{"compound": "Ba₃Na₂O₈Pd₄", "space_group": "Pm", "method": "DFT-r2SCAN", "magnetic moment per atom [Bohr magnetons per atom]": 0.00}
{"compound": "CsF₅LaNa", "space_group": "C2/c", "method": "DFT-r2SCAN", "average Bader charge of Cs [e]": 0.92, "average Bader charge of Na [e]": 0.91, "average Bader charge of La [e]": 2.34, "average Bader charge of F [e]": -0.83}
{"compound": "CaMo₂O₉P₂", "space_group": "Pnma", "method": "r2SCAN+U", "calculated smallest direct gap [eV]": 3.15}
{"compound": "F₆Sn₂V", "space_group": "P3̄m1", "method": "r2SCAN+U shifted to the HSE06 gap", "calculated absorption edge offset above Eg [eV]": 0.11, "direct absorption onset at α = 10 μm⁻¹ [eV]": 5.18, "coefficient of direct absorption for 589 nm light [per μm]": 0.00, "maximum theoretical PV efficiency for a 0.5-micrometer-thick absorber (direct absorption only) [%]": 14.2}
{"compound": "Ca2Mn3O8", "space_group": "C2/m", "system": "at 300 K", "method": "r2SCAN+U", "frequency at 50% cumulative lattice thermal conductivity for 100 nm grains [1/cm]": 119, "frequency at 90% cumulative lattice thermal conductivity for 100 nm grains [1/cm]": 276}
{"compound": "Eu3Al2P4", "space_group": "C2/c", "system": "(001) surface, ending in Al over P", "method": "DFT-r2SCAN", "workfunction [eV]": 4.01}
{"compound": "Ir₉RhW₂", "space_group": "P4/mmm", "method": "DFT-r2SCAN", "average Bader charge of W [e]": 1.36, "average Bader charge of Rh [e]": 0.10, "average Bader charge of Ir [e]": -0.31}
{"compound": "(2 0 1̄)-oriented Ge₂SbTe₄ surface", "space_group": "C2/m", "system": "outermost layer Te, subsurface Ge", "method": "r2SCAN+rVV10", "scalar surface stress ½ Tr f (positive if tensile) [N/m]": 0.2}
{"compound": "In₂MgSr₂", "space_group": "C2/m", "method": "DFT-r2SCAN", "bare plasma frequency ωpl [eV]": 3.02, "root mean square (RMS) electron velocity on the Fermi surface [×10⁵ m/s]": 3.70, "λ × ρ0 [×10⁻¹⁶ Ω m²]": 22.1, "lowest plasma frequency ωp [eV]": 2.64, "largest intraband plasma frequency [eV]": 3.52, "ρλ along the most favorable axis [×10⁻¹⁶ Ω m²]": 16.5}
{"compound": "Bi(SO4)F", "space_group": "C2/m", "system": "holes", "method": "r2SCAN with spin–orbit coupling", "S at carrier concentration 1e+18 cm⁻³ and T = 300 K [μV/K]": 681, "S at carrier concentration 1e+19 cm⁻³ and T = 300 K [μV/K]": 483, "S at carrier concentration 1e+20 cm⁻³ and T = 300 K [μV/K]": 286, "S at carrier concentration 1e+21 cm⁻³ and T = 300 K [μV/K]": 99}
{"compound": "Ac₆O₁₂Os", "space_group": "R3̄", "method": "DFT-r2SCAN", "average volume per atom [Å³/atom]": 17.6}
{"compound": "InGaN2", "space_group": "Pmc21", "system": "In vacancy", "method": "r2SCAN with HSE06 band edges", "0–0 transition energy for electron capture starting from charge state +3 [eV]": 0.84, "dFC (electron capture, initial charge state +3) [eV]": 0.46, "avg. phonon energy (e⁻ capture at q = +3) [meV]": 65, "Huang–Rhys factor S (lower bound, electron capture, q = +3)": 7.0, "classical electron capture barrier for charge state +3 [eV]": 0.08}
{"compound": "(112̄0)-oriented ordered Ti₂CGe₀.₅Sn₀.₅ surface", "space_group": "P6̄m2", "system": "6.2 Å film", "method": "DFT-HSE06", "calculated band-gap energy [eV]": 0.00}
{"compound": "La₂O₆PdTh", "space_group": "P4/mmm", "method": "DFT-HSE06", "calculated smallest direct gap [eV]": 1.29}
{"compound": "NpRbRhS₃", "space_group": "P2₁/m", "method": "DFT-HSE06", "calculated band-gap energy [eV]": 0.00}
{"compound": "Bi₂InPd₈", "space_group": "Immm", "method": "DFT-r2SCAN", "absorptive part of the interband relative permittivity at 0.5 eV": 99, "absorptive part of the interband relative permittivity at 0.75 eV": 49, "absorptive part of the interband relative permittivity at 1 eV": 36, "absorptive part of the interband relative permittivity at 1.25 eV": 33, "absorptive part of the interband relative permittivity at 1.5 eV": 26, "absorptive part of the interband relative permittivity at 2 eV": 18}